With DFT-PBEsol, we obtain for lithium gallate (space group Cmmm) a conventional cell volume of 182.5 Å³ and a number of formula units Z of 4. With MACE-MPA-0+D3(BJ) (machine-learned potential), we obtain for AlSc3In2N6 (space group Pm) a conventional cell volume (Z = 1) of 134.5 Å³. Calculations on Ce2CrIrP2O2 (space group P-4m2) with DFT (r2SCAN) yield a conventional cell volume (Z = 1) of 129.6 Å³ and a volume per atom of 16.20 Å³. With DFT (r2SCAN), we obtain for Zn3RuSc2 (space group P63/mmc) a conventional cell volume of 194.3 Å³ and a number of atoms in the cell of 12. Calculations on MgAu2In (space group Pmmn) with DFT (r2SCAN) yield a conventional cell volume (8 atoms) of 148.8 Å³ and a volume per atom of 18.60 Å³. With DFT (r2SCAN), we obtain for dicobalt arsenide (space group P-62m) a conventional cell volume of 436.0 Å³, a number of atoms in the cell of 36 and a volume per atom of 12.11 Å³. With DFT-PBEsol, we obtain for cadmium metastannate (space group R3c) a conventional cell volume (hexagonal axes, Z = 6) of 374.8 Å³. Calculations on MgRaSbH (space group P3m1) with SOGGA yield a conventional cell volume of 102.4 Å³ and a number of formula units Z of 1.